[DFT-r2SCAN] L12 titanium trialuminide: net moment = 0.00 μB/formula unit
[DFT-r2SCAN] Sr2CaReO6 (space group P21/c) (remark: the magnetic order is undecided): net magnetisation = 1.0 μB per formula unit
[r²SCAN+rVV10] Cs7AsTe2 (space group Cm): net moment per formula unit = 0.00 μB
[r²SCAN+U] MnMoSCl3 (space group C2/c): net magnetic moment = 0.00 μB per formula unit
[DFT-r2SCAN] NiMn2O6 (space group P-31m): total magnetic moment = 2.00 μB/formula unit
[AM05] BaCrV2O8 (space group P-3m1) (remark: other calculations of this phase find no net moment): total spin moment = 2.00 μB per formula unit
[DFT-r2SCAN] TiNb5Mn6 (space group Immm): net magnetic moment = 0.00 μB per formula unit
[DFT-PBEsol] Mo2PtNiSi2 (space group F-43m) (remark: another spin order may be lower): total spin moment per formula unit = 0.92 μB
[r²SCAN+rVV10] MnPtF6 (space group R-3): total magnetic moment = 0.00 μB per formula unit
[DFT-r2SCAN] niobium(IV) pyrophosphate (space group Pca21): total magnetic moment = 1.0 μB per formula unit
[DFT-PBE] Ti2Nb3VN6 (space group Cm): total spin moment = 0.31 μB per formula unit
[DFT-HSE06] Mn2Co3Pt2Ni (space group I-4m2) (remark: another spin order may be lower): total magnetic moment per formula unit = 14.80 μB
[DFT-r2SCAN] CaFe4C3 (space group P4/mmm): total magnetic moment = 0.00 μB per formula unit
[DFT (LDA)] NiNbSe3 (space group C2/m): magnetic moment = 0.00 μB per formula unit
[r²SCAN+rVV10] Fe6Ga2Al (space group C2/m): net magnetisation = 15.23 μB per formula unit
[rSCAN] Rb2MnCl4Br2 (space group I4/mmm) (remark: another spin order may be lower): net moment = 3.00 μB/formula unit
[r²SCAN+rVV10] ErH2(BH4) (space group P-1) (remark: 4f moments left out): magnetic moment = 0.00 μB/formula unit
[r²SCAN+rVV10] ZnBe2Mn2S5 (space group P3m1): magnetic moment per formula unit = 0.00 μB
[DFT-HSE06] KTaO3 (space group Pm-3m): total spin moment per formula unit = 0.00 μB
[DFT-r2SCAN] Y3RuO7 (space group Amm2): magnetic moment per formula unit = 0.00 μB
[DFT-HSE06] NdPaC2 (space group R-3m) (remark: 4f moments left out): magnetic moment = 0.00 μB per formula unit
[DFT-PBE] Pd7Ni2Cu19 (space group P4/mmm): magnetic moment per formula unit = 0.00 μB
[DFT-r2SCAN] BaMg2GeSi (space group I4mm): net magnetic moment = 0.00 μB per formula unit
[DFT-PBE] WNiSi (space group Cmcm): total magnetic moment = 0.00 μB/formula unit